When NbMoO$_{4}$ (Pbcn, #60) is calculated with r²SCAN, the magnetic moment per atom is 0.00 μB per atom.
When Na$_{2}$AgRhCl$_{6}$ (Fm$\bar{3}$m, #225) is calculated with SCAN, the electron band mass is 0.44 m0.
We ran r2SCAN+rVV10 on PtGe$_{2}$Te$_{2}$S$_{2}$ (C2/m, #12) (300 K) and found that its upper cut-off frequency enclosing 50% of the integrated spectral thermal conductivity κ(ω) is 43 cm^-1 and its upper cut-off frequency enclosing 90% of the integrated spectral thermal conductivity κ(ω) is 116 cm^-1.
When Ba2OTe (P4/nmm) is calculated with G0W0+BSE, the 589 nm refractive index with excitonic contributions included is 2.372.
When Tl$_{3}$UPu$_{3}$Te$_{8}$ (R$\bar{3}$m, #166) is calculated with r2SCAN+rVV10, the Tl 6s partial density of states at the Fermi level per eV per Tl atom is 0.001, the Tl 6p partial density of states at the Fermi level per eV per Tl atom is 0.010, the U 6d partial density of states at the Fermi level per eV per U atom is 0.052, the U 5f partial density of states at the Fermi level per eV per U atom is 1.74, the Pu 6d partial density of states at the Fermi level per eV per Pu atom is 0.090 and the Pu 5f partial density of states at the Fermi level per eV per Pu atom is 0.11.
We ran r²SCAN on Li2PuSbSe4 (P2/m) and found that its electron band mass is 11.00 m0.
We ran r²SCAN on WMo$_{3}$S$_{8}$ (P$\bar{6}$m2, #187) and found that its Kurtz–Perry effective second-harmonic generation coefficient d$_{KP}$ is 3.48 pm/V, its maximum SHG coefficient d for parallel pump and harmonic polarizations is 5.04 pm/V and its Miller's rule coefficient Δ is 0.003 pm/V.
When Cu$_{3}$SnSe$_{2}$S$_{2}$ (C2, #5) is calculated with r²SCAN, the mean atoms-in-molecules (AIM) basin volume for Cu is 14.1 Å^3, the mean atoms-in-molecules (AIM) basin volume for Sn is 20.1 Å^3, the mean atoms-in-molecules (AIM) basin volume for Se is 27.6 Å^3 and the mean atoms-in-molecules (AIM) basin volume for S is 24.0 Å^3.
We ran HSE on the (100) face of tetragonal YBiCu2O2S2 (P4mm) (BiCuOS-terminated, with YCuOS beneath, from the bulk band edges) and found that its CBM depth below vacuum is 3.30 eV.
When SnF$_{4}$ (I4/mmm, #139) is calculated with r2SCAN+rVV10 and r2SCAN, the frequency of the strongest IR mode is 550 cm^-1, the intensity of the strongest IR band is 609 km/mol, the IR intensity summed over all modes is 1260 km/mol and the highest polar longitudinal optical phonon frequency is 726 cm^-1.
We ran r²SCAN on Co$_{3}$PdSb$_{8}$ (P2/m, #10) and found that its incompressibility is 102 GPa.
When an Al interstitial (Al$_\text{i}$) in O$_{0.7143}$Ta$_{0.2857}$ glass is calculated with HSE (remark: this method failed its lab check; a learned potential made the glass; the carrier often lies away from the defect), the σ of ε(+3/+2) − E$_{VBM}$ over sites is 0.20 eV, the σ of ε(+2/+1) − E$_{VBM}$ over sites is 0.13 eV and the σ of ε(+3/+1) − E$_{VBM}$ over sites is 0.13 eV.
When K$_{2}$H$_{2}$P$_{2}$O$_{6}$·H$_{2}$O (P2$_{1}$/c, #14) is calculated with r2SCAN shifted to the HSE06 gap, the refractive index n (λ → ∞) is 1.53, the high-frequency dielectric constant is 2.35, the n at 589 nm is 1.54, the long-wavelength Δn is 0.022, the birefringence at 589 nm is 0.021 and the Abbe number V$_{d}$ is 63.
When Ba$_{3}$Sc$_{2}$O$_{5}$Se (P4/mmm, #123) (600 K) is calculated with r²SCAN, the median free path of the heat carriers is 3.2 nm, the median group speed of heat-conducting phonon modes is 2.5 km s⁻¹ and the median relaxation time τ of the heat carriers is 2.3 ps.
We ran r²SCAN on LaYO$_{3}$ (C2, #5) and found that its linear pressure coefficient of E$_{g}$ is 6.0 meV/GPa, its computed bandgap volume deformation potential α$_{V}$ is -0.77 eV, its computed hydrostatic deformation potential of the lowest direct gap (dE/d ln V) is -1.88 eV and its bulk modulus of elasticity is 130 GPa.
When a Se vacancy (VSe) in Mg$_{2}$SeS (R$\bar{3}$m, #166) (in the growth regime where the defect forms most readily) is calculated with r2SCAN with HSE06 band edges (remark: further charges may be stable), the E$_{form}$ (E$_{F}$ at midgap) is 0.21 eV.
When a S dopant on an O site (SO) (site 1 of 2) in La$_{3}$LuO$_{6}$ (R$\bar{3}$, #148) (on 1 of 24 sublattice sites) is calculated with HSE, the computed largest eigenvalue gap in the neighborhood of the Fermi level is 4.854 eV and the computed HOMO-LUMO gap is 4.854 eV.
When CuPO$_{4}$ (Pnma, #62) is calculated with r²SCAN (remark: elastically unstable), the elastic stiffness constant C$_{11}$ is 71.3 GPa, the elastic stiffness constant C$_{12}$ is 14.8 GPa, the elastic stiffness constant C$_{13}$ is 24.1 GPa, the elastic stiffness constant C$_{22}$ is 341 GPa, the elastic stiffness constant C$_{23}$ is 4.5 GPa and the elastic stiffness constant C$_{33}$ is 30.1 GPa.
We ran r2SCAN+U on Tl3InV2F9 (C2/m) and found that its magnetic moment per atom is 0.00 μB per atom.
When Ca$_{2}$Pt$_{4}$AlGe$_{3}$ (P$\bar{4}$m2, #115) is calculated with r²SCAN, the real part of the dielectric function at 633 nm is -10 and the ε$_{2}$ at 633 nm is 13.
When CsGaCrF$_{6}$ (Imma, #74) is calculated with r2SCAN+U, the 3d orbital population per Cr atom (occupied states) is 4.3, the occupied Cr 3d band center relative to the valence band maximum is -1.93 eV, the 2p orbital population per F atom (occupied states) is 5.6 and the occupied F 2p band center relative to the valence band maximum is -6.52 eV.
We ran r²SCAN on Y6ScIn5 (Immm) and found that its d(log moment)/d(log volume) is 0.47 and its bulk modulus of elasticity is 59.3 GPa.
We ran r2SCAN+U on RbV$_{3}$F$_{9}$ (P6/mmm, #191) and found that its magnetic moment per atom is 0.54 μB per atom.
We ran r2SCAN+rVV10 on C$_{13}$H$_{11}$N$_{3}$O$_{2}$Os (P$\bar{1}$, #2) and found that its electron band mass is 5.20 m0.